First-principles data

| Compound | Symmetry | System | Functional | Remark | ω_max(Γ) [cm^-1] |
|---|---|---|---|---|---|
| CdHgZn2Se4 | Cm | - | PET-MAD-S 1.6+D3(BJ) (machine-learned potential) | without LO-TO splitting | 213 |
| SrSc2O4 (strontium scandate) | No. 63 | - | r²SCAN | without LO-TO splitting | 667 |
| BiInTe2 | No. 166 | - | r²SCAN | without LO-TO splitting | 104 |
| CdCl6CsTl | No. 149 | +1.5% (0001) biaxial strain | r²SCAN | without LO-TO splitting | 245 |
| Ho2S3 | P21/m | - | r²SCAN | without LO-TO splitting | 361 |
| CuLiSe | No. 216 | - | SG4 | without LO-TO splitting | 346 |
| InSe3YZn | No. 63 | - | r2SCAN+rVV10 | without LO-TO splitting | 234 |
| ordered BeZnS0.5Te1.5 | No. 6 | - | PBEsol | without LO-TO splitting | 518 |